Simulation summary

- Y2RuPtZn (Imm2): HSE volume 20 Å³ per atom